DFT results

Q: What does DFT-LDA give for TiSe (titanium(II) selenide) (P63/mmc) (-0.5% [0001] uniaxial strain)?
A: The lowest optical-branch frequency at the BZ center (negative for an imaginary mode) is 178.8 cm-1.

Task: estimate the HSEsol+SOC result for La8Sb3As2S3 (C2/m) (+1% [001] uniaxial strain).
Answer: density of electronic states g(E) within roughly 0.4 eV on either side of the Fermi level 0.307 states/eV per atom

Task: estimate the PBEsol, from the optical spectrum result for Ga10MgLiO16 (C2221) (wavelength: 633, thickness: 10).
Answer: plasma frequency of the Drude term 2.56 eV

Task: estimate the r²SCAN+rVV10 result for Pb2SrCs3Cl9 (P-3m1).
Answer: electron effective mass 0.67 m₀

Task: estimate the r²SCAN+rVV10 shifted to the HSE06 gap result for NpMgRbTe3 (Cmcm).
Answer: computed absorption onset energy minus bandgap 0.19 eV and ideal solar cell efficiency for a 0.5 μm thick absorber with direct absorption only 22.0 %

Q: What does r2SCAN meta-GGA give for AlNi12VTi2 (P-6m2)?
A: The principal component of the electric field gradient at the titanium site is -0.82 ×10²¹ V/m², the quadrupole asymmetry parameter for titanium is 0.00, the Ti quadrupolar coupling constant CQ (absolute value) is 4.91 MHz, the highest Ti NQR frequency is 1.05 MHz, the principal component of the electric field gradient at the vanadium site is -1.40 ×10²¹ V/m² and the quadrupole asymmetry parameter for vanadium is 0.00.

Task: estimate the r²SCAN+rVV10 result for Cu4Sr3Ba (P3m1).
Answer: barium 5p occupation number per atom 6.0, EF-referenced center of mass of the occupied Ba 5p partial DOS -14.26 eV, copper 3d occupation number per atom 9.9 and EF-referenced center of mass of the occupied Cu 3d partial DOS -3.04 eV

Task: estimate the r²SCAN with HSE06 band edges result for Sr on Ga's site in Sr3Ga2O6 (I4/mmm) (in the growth that favours it most).
Answer: defect formation enthalpy with the Fermi energy at midgap 2.17 eV